Calculated properties

1. LaRhAs (P63/mmc): r2SCAN CIELAB lightness 69, CIELAB a* 15, b* -6, CIE 1976 a,b chroma 16
2. Co2RuGa4 (I4/mmm, no. 139): r2SCAN CIELAB lightness 80, CIELAB a* -4, b* 19, CIE 1976 a,b chroma 19
3. CrB-type HfAl (Cmcm, no. 63): r2SCAN CIELAB lightness 75, CIELAB a* 0.00, b* 2, CIE 1976 a,b chroma 2
4. ZrMo4 (I4/m): r2SCAN CIELAB lightness 81, CIELAB a* 1, b* 1, CIE 1976 a,b chroma 1
5. Ba2SrCaAu (P4/mmm, no. 123): r2SCAN CIELAB lightness 85, CIELAB a* 2, b* 13, CIE 1976 a,b chroma 13
6. Mg8Pt2Au (C2/m, no. 12): r2SCAN CIELAB lightness 89, CIELAB a* -1, b* 2, CIE 1976 a,b chroma 3
7. Ta2ZnC (P6_3/mmc, no. 194): r2SCAN CIELAB lightness 77, CIELAB a* 0.00, b* 10, CIE 1976 a,b chroma 10
8. TiNi3Zn2 (P4/mmm): r2SCAN CIELAB lightness 78, CIELAB a* 2, b* 5, CIE 1976 a,b chroma 5
9. Ni4Zn (R-3m, no. 166): r2SCAN CIELAB lightness 86, CIELAB a* -1, b* 3, CIE 1976 a,b chroma 3
10. Pt8Si2B (C2/m, no. 12): r2SCAN CIELAB lightness 83, CIELAB a* -2, b* 3, CIE 1976 a,b chroma 4
11. Rh6Sn3B2Bi2 (P-62m, no. 189): r2SCAN CIELAB lightness 74, CIELAB a* 2, b* 1, CIE 1976 a,b chroma 2
12. Y2Rh2Cu (Immm, no. 71): r2SCAN CIELAB lightness 76, CIELAB a* -1, b* -2, CIE 1976 a,b chroma 2